First-principles data

cubic vanadium(IV) sulfide in Pa-3
functional: r2SCAN+D3(BJ)
remark: another spin order may be lower
total spin moment per formula unit: 3.0 μB

tetragonal YCu4Zn8 in I4/mmm
functional: r2SCAN
magnetic moment: 0.00 μB/formula unit

tetragonal Na3CoO2 in P42/mnm
functional: r2SCAN
magnetic moment: 0.00 μB/formula unit

tetragonal K2CdSnO4 in I-4
functional: r2SCAN
total magnetic moment: 0.00 μB/formula unit

rhombohedral CoNi5 in R32
functional: r2SCAN
net moment: 5.56 μB/formula unit

orthorhombic CdAlSbTe in Pca21
functional: r2SCAN
net moment per formula unit: 0.00 μB

monoclinic CrGa4Ge in C2/m
functional: r2SCAN
total magnetic moment per formula unit: 0.00 μB

orthorhombic Gd2IrPtH4 in Amm2
functional: r2SCAN
remark: the magnetic order is undecided
net moment per formula unit: 14.45 μB